When a (1 1 0)-oriented chalcopyrite MgGeAs₂ surface is calculated with GGA-PBEsol, the surface ionization energy is 5.23 eV. We ran r²SCAN+U on VSc₂ZnO₆ (space group #1) and found that its ratio of bulk modulus to shear modulus is 2.21, its longitudinal sound velocity vL is 7.31 km/s, its transverse wave speed cT is 3.88 km/s, its mean acoustic wave velocity is 4.34 km/s, its ΘD is 582 K and its amorphous limit of the lattice thermal conductivity is 1.7 W m-1 K-1. When Y2Ag (space group Cmcm) is calculated with r²SCAN, the hyperbolic spectral bandwidth Δ(ħω) is 0.00 eV and the average interband dielectric loss factor ε″ over the 800–2500 nm band is 34. When TlZnCrF6 (space group P312) is calculated with r²SCAN+U, the electric field gradient Vzz at Cr is 0.55 ×10²¹ V/m², the quadrupole asymmetry parameter for chromium is 0.00, the magnitude of e²qQ/h at the Cr site is 2.01 MHz, the highest Cr NQR frequency is 1.00 MHz, the electric field gradient Vzz at F is -6.97 ×10²¹ V/m² and the quadrupole asymmetry parameter for fluorine is 0.90. We ran r²SCAN+U on CoSr₂O₄ (space group #64) and found that its ΘCW is 287 K. We ran r²SCAN on Ca₄GeP (space group #123) and found that its heat of formation is -0.90 eV/atom. When InVO4 (space group Pnc2) is calculated with r²SCAN, the lowest zone-center optical phonon frequency (negative if imaginary) is 122.1 cm⁻¹, the lattice thermal conductivity at room temperature, averaged over x, y and z is 5.882 W m-1 K-1 and the orientation-averaged phonon thermal conductivity at room temperature for isotopically pure material is 5.886 W m-1 K-1. We ran r²SCAN on CaHfTiIr2 (space group I-4m2) and found that its magnitude of e²qQ/h at the Hf site is 1394 MHz, its highest Hf NQR frequency is 299 MHz, its electric field gradient Vzz at Ti is 2.92 ×10²¹ V/m², its quadrupole asymmetry parameter for titanium is 0.00, its magnitude of e²qQ/h at the Ti site is 17.4 MHz and its highest Ti NQR frequency is 3.74 MHz.